Calculated properties

Task: estimate the HSE06 result for the point defect As_Te in Ge2SeTe (space group R3m) (1 out of 7) (remark: doubtful: it includes the strain energy of another functional's geometry).
Answer: substitution energy E_sub 0.61 eV

Task: estimate the r²SCAN+U+rVV10 result for Cr3SeBr7 (space group P3m1).
Answer: Cr–Se nearest-neighbor distance 2.48 Å and Cr–Br nearest-neighbor distance 2.52 Å

Q: What does r²SCAN give for Dy8In4Si7 (space group Amm2) (NSP calculation)?
A: The density ρ is 7.63 g/cm³ and the electronic density of states at the Fermi level N(E_F) is 0.307 per eV per atom.

Task: estimate the r²SCAN result for a (211)-oriented surface of Ta6SnSb (space group Pm-3) (top layer 2 Ta, then Ta2SnSb).
Answer: surface formation energy 2.04 J/m2